Computed values

[r2SCAN meta-GGA] In3N2P (R3, rhombohedral), Pb incorporated on the In sublattice (PbIn) (site 3 of 4), 1 in 12: a-axis length = 6.540 Å, c lattice constant = 18.54 Å, average bond length at the dopant site (4 nearest neighbors) = 2.469 Å, relative change in volume per atom = 2.549 %